{"compound": "AgHg2InSe2S2", "space_group": "Fmm2", "method": "PET-MAD-S 1.6 (machine-learned potential)", "volume of the conventional unit cell [Å³]": 864.3, "number of atoms in the cell": 32}
{"compound": "CoNiSi4", "space_group": "#166", "method": "PET-OMat-S (machine-learned potential)", "unit cell volume (hexagonal axes) [Å³]": 233.2, "number of formula units Z": 3}
{"compound": "Hf2N6Ti3Zr", "space_group": "#12", "method": "r²SCAN+rVV10", "volume of the conventional unit cell (24 atoms) [Å³]": 254.4, "volume per atom [Å³]": 10.60}
{"compound": "antifluorite Na2Se", "method": "GGA-PBEsol", "unit cell volume (12 atoms) [Å³]": 311.5, "volume per atom [Å³]": 25.96}
{"compound": "BiNaSeTe", "space_group": "#160", "method": "DFT-LDA", "unit cell volume (hexagonal axes) [Å³]": 335.2, "number of atoms in the cell": 12}
{"compound": "Au2CdCl6Mn", "space_group": "#146", "method": "MACE-MPA-0 (machine-learned potential)", "remark": "doubtful: it relaxed to a cell whose proportions differ from the given one's by over 8%", "unit-cell volume (hexagonal axes) [Å³]": 860.0, "number of formula units Z": 3}
{"compound": "NbSiC2", "space_group": "P3m1", "method": "GGA-PBEsol", "volume of the unit cell (Z = 1) [Å³]": 48.65, "volume per atom [Å³]": 12.16}
{"compound": "AgCu", "space_group": "#11", "method": "EAM (force field)", "remark": "doubtful", "volume of the unit cell (Z = 2) [Å³]": 59.62}